crystal	symmetry	theory	result
RbMgP	P4/nmm	r²SCAN	unit-cell volume 160.1 Å³; number of atoms in the cell 6; volume per atom 26.68 Å³
triclinic Sr₅P₃O₁₂	P1̄	GGA-PBE	cell volume V 251.4 Å³; number of atoms in the cell 20
tetragonal In₄GeSb₂Te	I4̄2m	GGA-PBEsol	conventional cell volume 535.6 Å³; number of atoms in the cell 16; volume per atom 33.48 Å³
Mg4SnTe4Se	Cm	HSE06	unit cell volume (20 atoms) 678.6 Å³
ZrNb3C3	R3m	MACE-MPA-0 (machine-learned potential)	conventional cell volume (hexagonal axes, Z = 3) 275.1 Å³; volume per atom 13.10 Å³
hexagonal lead monotelluride (PbTe)	P6₃/mmc	WC	conventional cell volume (Z = 2) 135.1 Å³
Zr10AlPb6Sn	P-31m	r²SCAN	conventional cell volume 408.1 Å³; number of atoms in the cell 18; volume per atom 22.67 Å³
Ba7MgGa32O56	C2	r²SCAN	unit-cell volume 2815 Å³; number of formula units Z 2